Calculated properties

With PET-MAD-S 1.6 (machine-learned potential), we obtain for Li2GeN2 (space group I4/mmm) (remark: without LO-TO splitting) a top zone-centre optical mode of 967 cm-1.
With r2SCAN, we obtain for LaPtIn4 (space group Cmcm) a volumetric mass density of 9.10 g/cm3, a formation energy with respect to competing phases of -18 meV per atom, a crystal binding energy relative to isolated atoms of 3.90 eV atom⁻¹ and a DOS(EF) of 0.31 per eV per atom.
Calculations on tetragonal BaNi2As2 with r2SCAN yield a lowest intraband plasma frequency over all polarization directions of 2.63 eV, a maximum directional plasma frequency ωp,max of 5.25 eV, a r.m.s. velocity on the Fermi surface of 4.78 10⁵ m/s, a product of bulk resistivity and electron mean free path of 11.7 10⁻¹⁶ Ω m², a ρλ along the best axis of 8.9 10⁻¹⁶ Ω m² and a ρ × λ (worst-case axis) of 31.3 10⁻¹⁶ Ω m².
With r2SCAN, we obtain for DyThN2 (space group R-3m) a volume per atom of 16 Å³/atom.